Simulation summary

Q: What does BEEF-vdW give for tetragonal Ti2NbAl5 [#139] ([100]–[001] shear strain: +6.75%)?
A: The average DOS within approximately ±0.2 eV of the Fermi level is 0.641 states/eV per atom.

Q: What does r2SCAN give for cubic TaPt [#221]?
A: The average DOS within approximately ±0.2 eV of the Fermi level is 1.312 states/eV per atom and the Fermi velocity averaged over the Fermi surface is 4.571 10⁵ m/s.

Task: estimate the BEEF-vdW result for KCaNb2O6 [Cmmm] (+3% shear strain between [010] and [001]).
Answer: average DOS within approximately ±0.2 eV of the Fermi level 0.189 states/eV per atom

Task: estimate the r2SCAN result for tetragonal ScBiS [#129].
Answer: average DOS within approximately ±0.2 eV of the Fermi level 0.100 states/eV per atom